* ordered Mg0.5Zn0.5Zr (space group Cm): r²SCAN NN Mg–Zn separation 2.70 Å, NN Zr–Zn separation 2.89 Å
* NbRhCu intermetallic (space group I4mm): r²SCAN wavelength of the reflectance dip 400 nm, reflectance at the dip minimum 51 %
* CdInPSe (space group R3m), (11-20) surface plane, CdInPSe-terminated, with CdInPSe beneath: r²SCAN+rVV10 E_surf 0.65 J m⁻²
* La6SbTe3S2 (space group C2/m): r²SCAN+rVV10 average volume of lanthanum atoms by Bader partitioning 24.2 Å³, average volume of antimony atoms by Bader partitioning 41.2 Å³, average volume of tellurium atoms by Bader partitioning 42.1 Å³, average volume of sulfur atoms by Bader partitioning 29.7 Å³